DFT results

| Crystal | Symmetry | Theory | Result |
|---|---|---|---|
| Tl2AcNpSe4 | P2/m | r²SCAN+rVV10 | average electron effective mass 1.40 m_0 |
| Sr2Fe2O5 | Fmmm | r²SCAN+U | electron effective mass along the c axis 1.5 m_0; electron mass parallel to the a-axis 2.4 m_0; electron effective mass along b 3.5 m_0 |